crystal, symmetry, theory, remark, result
LaRuSb2, P4/nmm, r2SCAN+rVV10, -, cell volume V 200.2 Å³; number of formula units Z 2; volume per atom 25.02 Å³
CrCo2Ni9, P4/mmm, r2SCAN, doubtful, cell volume V 129.6 Å³; number of atoms in the cell 12; volume per atom 10.80 Å³
trigonal W3S5Se, P3m1, rVV10, -, cell volume V 171.0 Å³; number of atoms in the cell 9
SiC2As4, Pn-3m, r2SCAN, -, cell volume V (Z = 2) 978.6 Å³
Ag2Te, Cmcm, PET-OMAD-S (machine-learned potential), -, cell volume V (12 atoms) 299.6 Å³; volume per atom 24.96 Å³
orthorhombic CoNiAs2, Pmma, PBEsol, -, cell volume V (Z = 2) 108.9 Å³
CuCo5, C2/m, SevenNet-l3i5 (machine-learned potential), -, cell volume V 131.8 Å³; number of atoms in the cell 12
monoclinic MnV2O7, C2, r2SCAN+U, -, cell volume V (20 atoms) 248.6 Å³